Task: estimate the PET-MAD-S 1.6 (machine-learned potential) result for BaSr$_3$Ni$_4$Si$_4$ (I4mm).
Answer: conventional cell volume (24 atoms) 595.1 Å³

Task: estimate the r2SCAN+rVV10 result for Cu$_2$BeSiS$_4$ (I$\bar{4}$).
Answer: conventional cell volume (Z = 2) 262.4 Å³ and volume per atom 16.40 Å³

Q: What does SevenNet-l3i5 (machine-learned potential) give for CrMoO$_6$ (P4/n) (remark: doubtful: it relaxed to a cell whose proportions differ from the given one's by over 8%)?
A: The conventional cell volume is 229.9 Å³ and the number of formula units Z is 2.

Task: estimate the r2SCAN result for Mg4Nb2O9 (P-3c1).
Answer: conventional cell volume 321.6 Å³ and number of atoms in the cell 30